Calculated properties

Zr3O in No. 66 was studied in r2SCAN, where its net magnetic moment equals 0.00 μB per atom.
NH4Co(HCO2)Cl2 in No. 15 was studied in HSE06, where its electronic permittivity equals 2.72, its refractive index equals 1.65, its birefringence equals 0.160, its reflectance below the gap equals 0.060 and its electronic polarisability equals 12.1 Å³ per formula unit.